AgCu4F7 (space group Imm2) by r²SCAN => entropy of lattice vibrations at 50 K 50 J/(mol K), entropy of lattice vibrations at 100 K 133 J/(mol K), entropy of lattice vibrations at 200 K 271 J/(mol K), entropy of lattice vibrations at 298 K 371 J/(mol K), entropy of lattice vibrations at 600 K 566 J/(mol K), entropy of lattice vibrations at 1000 K 715 J/(mol K)
Ta4BTe8 (space group Pbam) by r2SCAN+rVV10 => entropy of lattice vibrations at 50 K 69 J/(mol K), entropy of lattice vibrations at 100 K 192 J/(mol K), entropy of lattice vibrations at 200 K 372 J/(mol K), entropy of lattice vibrations at 298 K 489 J/(mol K), entropy of lattice vibrations at 600 K 707 J/(mol K), entropy of lattice vibrations at 1000 K 870 J/(mol K)
double perovskite Sr2ScTaO6 (space group P21/c) by r²SCAN => entropy of lattice vibrations at 50 K 16 J/(mol K), entropy of lattice vibrations at 100 K 61 J/(mol K), entropy of lattice vibrations at 200 K 152 J/(mol K), entropy of lattice vibrations at 298 K 225 J/(mol K), entropy of lattice vibrations at 600 K 379 J/(mol K), entropy of lattice vibrations at 1000 K 502 J/(mol K)
Ca3Al2Ge3O12 (space group Ia-3d) by r²SCAN => entropy of lattice vibrations at 50 K 8 J/(mol K), entropy of lattice vibrations at 100 K 52 J/(mol K), entropy of lattice vibrations at 200 K 182 J/(mol K), entropy of lattice vibrations at 298 K 308 J/(mol K), entropy of lattice vibrations at 600 K 596 J/(mol K), entropy of lattice vibrations at 1000 K 836 J/(mol K)